| Crystal | Space group | Case | Functional | Hydrolysis energy (forming H2Te) [eV per H₂O] |
|---|---|---|---|---|
| Y2Te3 | Fddd, no. 70 | anion: Te | r2SCAN | -0.71 |